DFT results

LaIrGa [P63/mmc, no. 194] was studied in r²SCAN, where its E above hull equals 25 meV/atom, its atomisation energy per atom equals 5.46 eV/atom, its total DOS at the Fermi energy equals 0.65 per eV per atom, its bare Sommerfeld coefficient equals 4.62 mJ/(mol K²), its mass per unit volume equals 9.93 g/cm³ and its ΔHf (incl. SOC) equals -0.820 eV/atom.

Within PBEsol+DMFT, TaMoW2B2 [Cmmm, no. 65] is found to have a linear specific heat coefficient γ of 6.936 mJ/(mol K²).

HfCr3C2N2 [C2/m, no. 12] was studied in PBEsol+DMFT, where its linear specific heat coefficient γ equals 12.328 mJ/(mol K²).

TaWCo6 [Pmm2, no. 25] (biaxially strained by +2% in the (001) plane) was studied in PBEsol+DMFT, where its linear specific heat coefficient γ equals 51.000 mJ/(mol K²).

Ni4Al3Ge [R3, no. 146] was studied in r²SCAN, where its E above hull equals 29 meV/atom, its atomisation energy per atom equals 4.70 eV/atom, its total DOS at the Fermi energy equals 0.24 per eV per atom, its bare Sommerfeld coefficient equals 4.56 mJ/(mol K²) and its mass per unit volume equals 6.69 g/cm³.

Within PBEsol+DMFT, Pd2AgSn [Fm-3m, no. 225] is found to have a linear specific heat coefficient γ of 3.268 mJ/(mol K²).

B2AsBi [P-4m2] was studied in r²SCAN, where its lowest zone-center optical phonon frequency (negative if imaginary) equals 132.1 1/cm, its average linear thermal expansion coefficient at 300 K equals 5.423 ×10⁻⁶ K⁻¹, its basal-plane linear expansion coefficient α⊥ at 300 K equals 5.560 ×10⁻⁶ K⁻¹, its linear thermal expansion coefficient parallel to the c axis at 300 K equals 5.151 ×10⁻⁶ K⁻¹, its Gruneisen gamma at 300 K equals 0.934 and its constant-pressure heat capacity (Cp) at 300 K equals 75.28 J/(mol K).

Sc4AuC2Sb [P-6m2, no. 187] was studied in r²SCAN, where its E above hull equals 34 meV/atom, its atomisation energy per atom equals 5.45 eV/atom, its total DOS at the Fermi energy equals 0.36 per eV per atom, its bare Sommerfeld coefficient equals 6.72 mJ/(mol K²), its mass per unit volume equals 6.24 g/cm³ and its ΔHf (incl. SOC) equals -0.791 eV/atom.

Sr2Ir(OH)8 [P21/c, no. 14] was studied in r²SCAN, where its constant-volume heat capacity at 50 K equals 48 J/(mol K), its constant-volume heat capacity at 100 K equals 116 J/(mol K), its constant-volume heat capacity at 200 K equals 213 J/(mol K), its constant-volume heat capacity at 298 K equals 272 J/(mol K), its constant-volume heat capacity at 600 K equals 355 J/(mol K) and its constant-volume heat capacity at 1000 K equals 397 J/(mol K).

CaLaCrTiO6 [Pc] was studied in r²SCAN+U, quasi-harmonic to first order, at constant pressure, with the electrons' part, if any, where its heat capacity at constant pressure at 300 K (r2SCAN+U) equals 198 J/(mol K).

PtCu3Zn6 [P21/m, no. 11] was studied in r²SCAN, where its E above hull equals 56 meV/atom, its atomisation energy per atom equals 2.81 eV/atom, its total DOS at the Fermi energy equals 0.25 per eV per atom, its bare Sommerfeld coefficient equals 6.0 mJ/(mol K²), its mass per unit volume equals 9.82 g/cm³ and its ΔHf (incl. SOC) equals -0.180 eV/atom.

Ba4AgInI2 [P2/m, no. 10] was studied in r²SCAN+rVV10, where its E above hull equals 77 meV/atom, its atomisation energy per atom equals 3.16 eV/atom, its total DOS at the Fermi energy equals 0.54 per eV per atom, its bare Sommerfeld coefficient equals 10.16 mJ/(mol K²), its mass per unit volume equals 4.85 g/cm³ and its ΔHf (incl. SOC) equals -0.954 eV/atom.

Tutton salt K2Mg(SO4)2·6H2O was studied in r²SCAN, where its constant-volume heat capacity at 50 K equals 96 J/(mol K), its constant-volume heat capacity at 100 K equals 195 J/(mol K), its constant-volume heat capacity at 200 K equals 322 J/(mol K), its constant-volume heat capacity at 298 K equals 409 J/(mol K), its constant-volume heat capacity at 600 K equals 558 J/(mol K) and its constant-volume heat capacity at 1000 K equals 639 J/(mol K). Experimentally, it has a heat capacity of 106 cal/(mol K) for K2Mg(SO4)2(H2O)6 (292 to 323 K, mean over the temperature range).

Y2MgTe3 [R-3c, no. 167] was studied in r²SCAN+rVV10, where its E above hull equals 111 meV/atom, its atomisation energy per atom equals 4.32 eV/atom, its total DOS at the Fermi energy equals 0.38 per eV per atom, its bare Sommerfeld coefficient equals 5.34 mJ/(mol K²), its mass per unit volume equals 5.54 g/cm³ and its ΔHf (incl. SOC) equals -1.305 eV/atom.

pyrite-type magnesium fluoride (MgF2) was studied in r²SCAN, where its constant-volume heat capacity at 50 K equals 4.8 J/(mol K), its constant-volume heat capacity at 100 K equals 21.3 J/(mol K), its constant-volume heat capacity at 200 K equals 48.6 J/(mol K), its constant-volume heat capacity at 298 K equals 60.6 J/(mol K), its constant-volume heat capacity at 600 K equals 70.8 J/(mol K) and its constant-volume heat capacity at 1000 K equals 73.2 J/(mol K). Experiment gives MgF2 (tetragonal, P42/mnm) a heat capacity of 63.77 J/(mol K) (single crystal).

LuRuGa2 [P21/m] was studied in r²SCAN, where its E above hull equals 19 meV/atom, its atomisation energy per atom equals 4.68 eV/atom, its total DOS at the Fermi energy equals 0.43 per eV per atom, its bare Sommerfeld coefficient equals 4.04 mJ/(mol K²) and its mass per unit volume equals 9.97 g/cm³.

Within r²SCAN, Y3CuAu3 [Imm2, no. 44] is found to have an E above hull of 58 meV/atom, an atomisation energy per atom of 4.56 eV/atom, a total DOS at the Fermi energy of 0.61 per eV per atom, a bare Sommerfeld coefficient of 10.01 mJ/(mol K²), a mass per unit volume of 9.74 g/cm³ and a ΔHf (incl. SOC) of -0.802 eV/atom.

Ti3AsO2 [P-3m1, no. 164] was studied in PBEsol+DMFT, where its linear specific heat coefficient γ equals 19.110 mJ/(mol K²).

Within r²SCAN, Nb4InGeC2 [P-6m2, no. 187] is found to have an atomisation energy per atom of 6.46 eV/atom, a total DOS at the Fermi energy of 0.41 per eV per atom, a bare Sommerfeld coefficient of 7.68 mJ/(mol K²) and a mass per unit volume of 8.01 g/cm³.

PaFeAl2 [Cmcm, no. 63] was studied in r²SCAN, quasi-harmonic to first order, at constant pressure, with the electrons' part, if any, where its r2SCAN isobaric heat capacity at 300 K equals 94.0 J/(mol K).

Within r²SCAN, Zr2Ti2GaC3 [P63/mmc, no. 194] is found to have an E above hull of 42 meV/atom, an atomisation energy per atom of 6.70 eV/atom, a total DOS at the Fermi energy of 0.20 per eV per atom, a bare Sommerfeld coefficient of 3.68 mJ/(mol K²) and a mass per unit volume of 5.88 g/cm³.

Within PBEsol+DMFT, B2 VRu is found to have a linear specific heat coefficient γ of 9.644 mJ/(mol K²).

Hf2RuSi2 [C2/m, no. 12] was studied in r²SCAN, where its E above hull equals 30 meV/atom, its atomisation energy per atom equals 6.58 eV/atom, its total DOS at the Fermi energy equals 0.35 per eV per atom, its bare Sommerfeld coefficient equals 4.15 mJ/(mol K²), its mass per unit volume equals 10.39 g/cm³ and its ΔHf (incl. SOC) equals -0.911 eV/atom.

KNdMnWO6 [P21, no. 4] was studied in harmonic phonons in HSE06 (as a correction to r²SCAN's, with PBEsol+U's Born charges), where its lattice vibrational entropy at 298 K from HSE06 harmonic phonons equals 223 J/(mol K), its heat capacity at 298 K in the harmonic approximation (HSE06) equals 199 J/(mol K), its HSE06 ratio of the top to the bottom of the first phonon gap (1 if gapless) equals 1.03, its highest Γ-point phonon frequency without LO-TO splitting (HSE06) equals 851 1/cm, its HSE06 imaginary soft-mode frequency (most negative value, 0 if none) equals 0 1/cm and its lowest HSE06 optical phonon frequency at Γ (negative if imaginary) equals 86 1/cm.